We ran DFT-HSE06 on GaLiSTe (Cc, no. 9) and found that its mean nearest-neighbour (NN) distance of sulfur for a coordination number of 4 is 2.380 Å.